First-principles data

At the SevenNet-l3i5+D3(BJ) (machine-learned potential) level, Ga3 In3 S1 Se5 [#8] shows a unit cell volume of 642.7 Å³ and a number of atoms in the cell of 24.

At the GGA-PBE level, C1 Cd3 S1 [#47] shows a unit cell volume of 104.9 Å³ and a number of formula units Z of 1.

According to r²SCAN+rVV10, Cs1 Pu1 Rh1 S3 [#11] has a unit cell volume (12 atoms) of 331.7 Å³.

According to r²SCAN+D3(BJ), Hg1 Mg1 Te3 Zn1 [#44] has a unit cell volume of 383.1 Å³ and a number of atoms in the cell of 12.

At the MACE-MPA-0 (machine-learned potential) level, B1 Ga1 In2 N4 [#156] shows a unit cell volume of 98.56 Å³ and a number of atoms in the cell of 8.

At the PET-MAD-S 1.6 (machine-learned potential) level, Co6 Ge6 Hf1 [#191] shows a unit cell volume (13 atoms) of 166.1 Å³.

According to r²SCAN+rVV10, Be1 Cd2 I2 Te2 [#5] has a unit cell volume of 459.5 Å³, a number of formula units Z of 2 and a volume per atom of 32.82 Å³.

According to rVV10, Mo1 Se2 Te2 W1 [#8] has a unit cell volume (12 atoms) of 290.5 Å³.

At the LDA level, Ag1 B1 Te2 [#12] shows a unit cell volume (Z = 4) of 372.0 Å³.

According to MACE-MPA-0+D3(BJ) (machine-learned potential), Ga2 S1 Se1 [#187] has a unit cell volume of 188.2 Å³, a number of formula units Z of 2 and a volume per atom of 23.52 Å³.

At the MACE-MPA-0 (machine-learned potential) level, Mn2Rh2SbBi3 [Pm] shows a unit cell volume (Z = 1) of 175.7 Å³.

According to GGA-PBE, Li2SbNbO6 [R-3] has a unit cell volume (hexagonal axes) of 323.8 Å³ and a number of formula units Z of 3.

At the MACE-MPA-0 (machine-learned potential) level, Ge1 O4 Ti1 [#47] shows a unit cell volume of 122.8 Å³ and a number of atoms in the cell of 12.

At the GGA-PBE level, B2 Ce1 [#191] shows a unit cell volume of 36.99 Å³ and a number of formula units Z of 1.

At the r²SCAN level, Ge1 Mn1 Rh1 [#62] shows a unit cell volume (12 atoms) of 178.7 Å³ and a volume per atom of 14.89 Å³.

According to r²SCAN, lithium hydroxide [#142] has a unit cell volume (Z = 16) of 366.2 Å³.